Calculated properties

crystal; symmetry; method; remark; result
tetragonal ZnIn2GeO6; P4/mmm; MACE-MPA-0 (machine-learned potential); -; cell volume V (Z = 1) 113.5 Å³
tetragonal Ge3S2Se; I4/mmm; DFT (r2SCAN); -; "cell volume V 246.1 Å³; number of formula units Z 2"
tetragonal Mn6PtNi; P4/mmm; MACE-MPA-0 (machine-learned potential); -; "cell volume V 100.1 Å³; number of formula units Z 1"
rock-salt ScAs; -; DFT (PBEsol); -; "cell volume V 158.4 Å³; number of formula units Z 4"
monoclinic SrSiB2O6; Cc; DFT (PBE); -; "cell volume V (40 atoms) 438.0 Å³; volume per atom 10.95 Å³"
orthorhombic BaAu2AlGa; Pmm2; MACE-MPA-0 (machine-learned potential); -; cell volume V (10 atoms) 234.8 Å³
SrIF; P4/nmm; r2SCAN+rVV10; -; "cell volume V (Z = 2) 158.2 Å³; volume per atom 26.37 Å³"
tetragonal Rb3KSe2; P-4m2; PBEsol+D3; -; "cell volume V 238.3 Å³; number of formula units Z 1; volume per atom 39.71 Å³"
Cs2KNpCl6; R-3m; r2SCAN+U; -; "cell volume V (hexagonal axes) 1116 Å³; number of atoms in the cell 30"
monoclinic Ta2NbVO10; Pm; PET-OMat-S (machine-learned potential); -; "cell volume V 194.6 Å³; number of atoms in the cell 14; volume per atom 13.90 Å³"
antifluorite Mg2Sn; Fm-3m; vdW-DF-C09; -; cell volume V (Z = 4) 309.6 Å³
trigonal InTlF6; P3; DFT (r2SCAN); doubtful: it relaxed to a cell whose proportions differ from the given one's by over 8%; cell volume V (24 atoms) 360.2 Å³
triclinic NiCr3O6; P1; r2SCAN+U; -; "cell volume V 96.40 Å³; number of atoms in the cell 10"
orthorhombic NiMo2O6; Pbcn; r2SCAN+U; -; cell volume V (36 atoms) 392.0 Å³
tetragonal CaMnF4; I4/mcm; PBE+U; -; "cell volume V 318.0 Å³; number of atoms in the cell 24"
cubic Sr2UNiO6; Fm-3m; hybrid DFT (HSE06); -; "cell volume V 546.2 Å³; number of formula units Z 4"
trigonal KTi17Ta3C14O10; P-3m1; DFT (r2SCAN); -; "cell volume V 533.2 Å³; number of formula units Z 1; volume per atom 11.85 Å³"
orthorhombic MnIr2NiAl4; Cmmm; DFT (PBEsol); -; cell volume V (Z = 4) 408.1 Å³
orthorhombic WFe4; Fmmm; DFT (PBEsol); doubtful: it relaxed to a cell whose proportions differ from the given one's by over 8%; "cell volume V 238.0 Å³; number of atoms in the cell 20"
trigonal BiPa2S6; P-3; r2SCAN+rVV10; -; "cell volume V 384.7 Å³; number of formula units Z 2"
triclinic Li4ReO5; P-1; DFT (r2SCAN); -; "cell volume V 175.2 Å³; number of formula units Z 2"
triclinic Cd8Zn3HgS2Se10; P1; Stillinger-Weber (force field); -; cell volume V (Z = 1) 622.7 Å³
tetragonal Li2RhF7; P42/m; DFT (r2SCAN); -; cell volume V (Z = 2) 313.4 Å³
tetragonal MnO; P42/mmc; SevenNet-0 (machine-learned potential); not the ground state; "cell volume V 54.17 Å³; number of formula units Z 2"
chalcopyrite ZnSnAs2; -; B3LYP; -; "cell volume V 428.2 Å³; number of atoms in the cell 16; volume per atom 26.76 Å³"
orthorhombic Ni4Cu2Ag2In3Sn; Imm2; DFT (PBEsol); -; "cell volume V 407.1 Å³; number of formula units Z 2; volume per atom 16.96 Å³"
tetragonal KBe4As3; P4/mmm; DFT (r2SCAN); -; "cell volume V 139.5 Å³; number of formula units Z 1"
rhombohedral Ca4O3; R-3m; r2SCAN+rVV10; -; "cell volume V (hexagonal axes) 349.9 Å³; number of atoms in the cell 21"
La4GeSe2S; Imma; r2SCAN+rVV10; -; cell volume V (32 atoms) 901.1 Å³
trigonal ordered In0.25Ga0.75P; P3m1; PET-OMAD-S (machine-learned potential); -; cell volume V (8 atoms) 171.3 Å³
SrAl2GeO6; C2/c; DFT (r2SCAN); -; "cell volume V 460.4 Å³; number of atoms in the cell 40; volume per atom 11.51 Å³"
cubic LiEr6S8; Fm-3m; r2SCAN+rVV10; -; "cell volume V (60 atoms) 1258 Å³; volume per atom 20.96 Å³"